crystal & symmetry & theory & remark & result \\
\hline
AlFeGa & No. 107 & PET-OMat-S (machine-learned potential) & without LO-TO splitting & top optical phonon 358 cm-1 \\
SnGe2Se3 & P21/m & r²SCAN+rVV10 & - & field gradient Vzz (Sn) -13.1 ×10²¹ V/m²; field gradient's asymmetry (Sn) 0.71 \\
CdCl₆Pt & No. 163 & r²SCAN+rVV10 & - & distance to the next valence band 0.00 eV \\
AsBi₃Cr & No. 9 & r²SCAN+rVV10 & - & largest atomic moment 3.36 μB; magnetisation 0.00 T; size of the spin polarisation at Fermi level 0.00 %; lead of parallel spins over the best other order -30 meV per magnetic atom \\